Crystal, Space group, Theory, Average interband ε₂ between 800 and 2500 nm
YbCu2Ge2, "I4/mmm, #139", DFT-r2SCAN, 36